DFT results

| crystal | symmetry | method | result |
|---|---|---|---|
| ScCu2YO2Se2 | P4mm, #99 | r2SCAN shifted to the HSE06 gap | RI (long-wavelength limit) 2.71; ion-clamped dielectric constant 7.34; real part of the complex refractive index at 589 nm 2.99; birefringence in the long-wavelength limit 0.070; birefringence at 589 nm 0.161; direct absorption onset at α = 1 μm⁻¹ 2.34 eV |
| FrBrCl | I4/mmm, #139 | r2SCAN+rVV10 shifted to the HSE06 gap | RI (long-wavelength limit) 1.94; ion-clamped dielectric constant 3.75; real part of the complex refractive index at 589 nm 2.11; birefringence in the long-wavelength limit 0.847; birefringence at 589 nm 1.210; direct absorption onset at α = 1 μm⁻¹ 3.29 eV |
| NbAm2ScO6 | P2_1/c, #14 | r2SCAN shifted to the HSE06 gap | RI (long-wavelength limit) 3.29; ion-clamped dielectric constant 10.8; real part of the complex refractive index at 589 nm 0.73; birefringence in the long-wavelength limit 0.229; birefringence at 589 nm 0.160; direct absorption onset at α = 1 μm⁻¹ 0.94 eV |
| monoclinic LuAM | - | r2SCAN shifted to the HSE06 gap | RI (long-wavelength limit) 1.85; ion-clamped dielectric constant 3.41; real part of the complex refractive index at 589 nm 1.87; birefringence in the long-wavelength limit 0.019; birefringence at 589 nm 0.019; Abbe no. 54 |
| Mo2RbCs3S8 | P-3m1, #164 | r2SCAN+rVV10 shifted to the HSE06 gap | RI (long-wavelength limit) 2.20; ion-clamped dielectric constant 4.82; real part of the complex refractive index at 589 nm 2.45; birefringence in the long-wavelength limit 0.044; birefringence at 589 nm 0.038; direct absorption onset at α = 1 μm⁻¹ 2.77 eV |
| MgCl2·4H2O | Pbcn, #60 | r2SCAN+rVV10 shifted to the HSE06 gap | RI (long-wavelength limit) 1.55; ion-clamped dielectric constant 2.39; real part of the complex refractive index at 589 nm 1.56; birefringence in the long-wavelength limit 0.054; birefringence at 589 nm 0.056; Abbe no. 61 |
| ErHo2Rb3Te6 | C2/m, #12 | r2SCAN+rVV10 shifted to the HSE06 gap | RI (long-wavelength limit) 2.46; ion-clamped dielectric constant 6.08; real part of the complex refractive index at 589 nm 2.73; birefringence in the long-wavelength limit 0.146; birefringence at 589 nm 0.257; direct absorption onset at α = 1 μm⁻¹ 2.96 eV |
| CrScZnO4 | Imma, #74 | r2SCAN+U shifted to the HSE06 gap | RI (long-wavelength limit) 2.00; ion-clamped dielectric constant 4.02; real part of the complex refractive index at 589 nm 2.04; birefringence in the long-wavelength limit 0.009; birefringence at 589 nm 0.010; Abbe no. 37 |
| Mo3Ni2O8 | P6_3mc, #186 | r2SCAN+U shifted to the HSE06 gap | RI (long-wavelength limit) 2.63; ion-clamped dielectric constant 6.92; real part of the complex refractive index at 589 nm 2.83; birefringence in the long-wavelength limit 0.467; birefringence at 589 nm 0.602; Abbe no. 9.2 |
| MoU3K4O12 | I4/mmm, #139 | r2SCAN+U shifted to the HSE06 gap | RI (long-wavelength limit) 2.21; ion-clamped dielectric constant 4.88; real part of the complex refractive index at 589 nm 2.54; birefringence in the long-wavelength limit 0.047; birefringence at 589 nm 0.264; direct absorption onset at α = 1 μm⁻¹ 2.13 eV |
| LuCs3Sb2O6 | P-3m1, #164 | r2SCAN shifted to the HSE06 gap | RI (long-wavelength limit) 1.90; ion-clamped dielectric constant 3.60; real part of the complex refractive index at 589 nm 1.95; birefringence in the long-wavelength limit 0.077; birefringence at 589 nm 0.091; Abbe no. 22 |
| TaFeLi4O6 | C2, #5 | r2SCAN+U shifted to the HSE06 gap | RI (long-wavelength limit) 1.97; ion-clamped dielectric constant 3.90; real part of the complex refractive index at 589 nm 2.02; birefringence in the long-wavelength limit 0.093; birefringence at 589 nm 0.106; Abbe no. 28 |
| In3PTe3 | Pmn2_1, #31 | r2SCAN+rVV10 shifted to the HSE06 gap | RI (long-wavelength limit) 3.09; ion-clamped dielectric constant 9.56; real part of the complex refractive index at 589 nm 3.65; birefringence in the long-wavelength limit 0.078; birefringence at 589 nm 0.331; direct absorption onset at α = 1 μm⁻¹ 1.35 eV |
| cubic CdO2 | Pa-3 | r2SCAN shifted to the HSE06 gap | RI (long-wavelength limit) 1.90; ion-clamped dielectric constant 3.60; real part of the complex refractive index at 589 nm 1.95; Abbe no. 22; direct absorption onset at α = 1 μm⁻¹ 3.24 eV; calculated onset–gap separation (E_onset − E_gap) 0.08 eV |
| BiGdO3 | Cm, #8 | r2SCAN shifted to the HSE06 gap | RI (long-wavelength limit) 2.09; ion-clamped dielectric constant 4.37; real part of the complex refractive index at 589 nm 2.15; birefringence in the long-wavelength limit 0.044; birefringence at 589 nm 0.045; Abbe no. 25 |
| C7H11CuI2N2 | C2/m, #12 | r2SCAN+rVV10 shifted to the HSE06 gap | RI (long-wavelength limit) 1.88; ion-clamped dielectric constant 3.54; real part of the complex refractive index at 589 nm 1.94; birefringence in the long-wavelength limit 0.195; birefringence at 589 nm 0.217; direct absorption onset at α = 1 μm⁻¹ 3.26 eV |